## Sb<sub>2</sub>SiY<sub>4</sub> (space group I-42d)
r2SCAN+rVV10 results
ΔE<sub>f</sub>: -1.08 eV per atom

## Ca3Mg3In2Ga (space group P-62m)
LDA results
ΔE<sub>f</sub>: -0.43 eV per atom

## CuPSZr (space group Pnma)
r²SCAN results
ΔE<sub>f</sub>: -1.11 eV per atom

## ordered BaHf<sub>0.75</sub>Zr<sub>0.25</sub>O<sub>3</sub> (space group P4/mmm)
PBEsol results
ΔE<sub>f</sub>: -3.41 eV per atom

## CFe<sub>2</sub>LaSi (space group Cmcm)
r²SCAN results
ΔE<sub>f</sub>: -0.29 eV per atom

## wurtzite BAs (space group P63mc)
RPA@r2SCAN results
ΔE<sub>f</sub>: -0.15 eV per atom

## C6H6BrNO (space group P21)
SevenNet-l3i5+D3(BJ) (machine-learned potential) results
ΔE<sub>f</sub>: -0.20 eV per atom

## Sn4AlC2Se (space group P-6m2)
RPA@r2SCAN results
ΔE<sub>f</sub>: 0.60 eV per atom

## ordered Mg<sub>0.25</sub>Zn<sub>0.75</sub>S<sub>0.75</sub>Se<sub>0.25</sub> (space group Cm)
PBEsol results
ΔE<sub>f</sub>: -0.90 eV per atom

## SrCa2As2P (space group Amm2)
BEEF-vdW results
remark: doubtful: it includes the strain energy of another functional's geometry
ΔE<sub>f</sub>: -1.09 eV per atom

## A15 IrTi<sub>3</sub>
r²SCAN results
ΔE<sub>f</sub>: -0.62 eV per atom

## AgCuPbSiTe<sub>4</sub> (space group I-4)
LDA results
ΔE<sub>f</sub>: -0.03 eV per atom

## BaPt3Ge3 (space group Pm-3n)
r²SCAN results
ΔE<sub>f</sub>: -0.64 eV per atom

## LiGa2 (space group Cmmm)
r²SCAN results
ΔE<sub>f</sub>: -0.20 eV per atom

## Sr2CuSb (space group Fm-3m)
r²SCAN results
ΔE<sub>f</sub>: -0.63 eV per atom

## Cl<sub>5</sub>FSnTl<sub>2</sub> (space group I4mm)
r2SCAN+rVV10 results
ΔE<sub>f</sub>: -1.49 eV per atom